DFT results

r2SCAN meta-GGA predicts that Cu21Mn3Si3O32P5 (P1) has a conventional cell volume (Z = 1) of 732.8 Å³ and a volume per atom of 11.45 Å³.
PET-OMAD-S (machine-learned potential) gives Li8HfO6 (R-3) a conventional cell volume (hexagonal axes) of 393.0 Å³ and a number of atoms in the cell of 45.
GGA-PBEsol gives HgLi2Br4 (I-4) a conventional cell volume (Z = 2) of 396.2 Å³ and a volume per atom of 28.30 Å³.
PET-OMAD-S (machine-learned potential) predicts that Hg6S3SeTe2 (P3m1) has a conventional cell volume (12 atoms) of 345.8 Å³ and a volume per atom of 28.82 Å³.
MACE-MPA-0+D3(BJ) (machine-learned potential) predicts that TeAsI (P2_1/m) has a conventional cell volume (6 atoms) of 192.2 Å³.
optB88-vdW predicts that Pd2YCaAs2 (P-3m1) has a conventional cell volume (6 atoms) of 126.6 Å³ and a volume per atom of 21.10 Å³.
MS2 predicts that Al3As2P (I-4m2) has a conventional cell volume of 265.2 Å³, a number of atoms in the cell of 12 and a volume per atom of 22.10 Å³.
GGA-PBEsol predicts that As3Te2S2 (C2/m) has a conventional cell volume (Z = 2) of 345.2 Å³.
PET-MAD-S 1.6 (machine-learned potential) gives CuAuSr2As2 (P-6m2) a conventional cell volume of 141.7 Å³ and a number of formula units Z of 1.
MACE-MPA-0+D3(BJ) (machine-learned potential) gives Al5P2AsSb2 (Imm2) a conventional cell volume of 473.9 Å³ and a number of formula units Z of 2.
r2SCAN meta-GGA predicts that KNaCd2H6 (R32) has a conventional cell volume (hexagonal axes) of 390.0 Å³ and a number of formula units Z of 3.
r2SCAN meta-GGA predicts that PbGe3 (Cmcm) has a conventional cell volume of 434.4 Å³ and a number of atoms in the cell of 16.
GGA-PBEsol predicts that CaCl4 (P-1) has a conventional cell volume of 258.4 Å³ and a number of atoms in the cell of 10.
r2SCAN meta-GGA gives AgGeNO (Pmc2_1) a conventional cell volume (8 atoms) of 119.0 Å³.
MACE-MPA-0 (machine-learned potential) gives InScMn2O6 (P-3m1) a conventional cell volume of 119.7 Å³, a number of formula units Z of 1 and a volume per atom of 11.97 Å³.
GGA-PBEsol predicts that AuCu3Sn4 (P-3m1) has a conventional cell volume of 154.5 Å³ and a number of formula units Z of 1.
HSE06 hybrid DFT gives delafossite CuYO2 (R-3m) a conventional cell volume (hexagonal axes) of 183.9 Å³ and a number of formula units Z of 3.
r2SCAN+SOC gives NiIr5 (P4/mmm) a conventional cell volume of 81.75 Å³, a number of atoms in the cell of 6 and a volume per atom of 13.62 Å³.
MACE-MPA-0 (machine-learned potential) gives SnInPd2Ni4 (Amm2) a conventional cell volume of 226.8 Å³ and a number of atoms in the cell of 16.
GGA-PBEsol gives Ni3La (R-3m) a conventional cell volume (hexagonal axes, Z = 9) of 526.7 Å³.
rev-vdW-DF2 gives TiHfS2Se2 (P3m1) a conventional cell volume (6 atoms) of 131.1 Å³ and a volume per atom of 21.85 Å³.
DFT-LDA gives SnTiHf4Si2O16 (P-4m2) a conventional cell volume of 272.4 Å³ and a number of atoms in the cell of 24.
r2SCAN meta-GGA predicts that Sn6AuPt (C2/m) has a conventional cell volume of 868.5 Å³, a number of atoms in the cell of 32 and a volume per atom of 27.14 Å³.
PET-OMat-S+D3(BJ) (machine-learned potential) predicts that CF4 phase II has a conventional cell volume of 276.1 Å³, a number of atoms in the cell of 20 and a volume per atom of 13.81 Å³.